DFT results

Ca5RhAu4 (space group P4/mmm) / DFT (r2SCAN) / product of resistivity and electron mean free path along the least favourable axis 13.3 ×10⁻¹⁶ Ω m²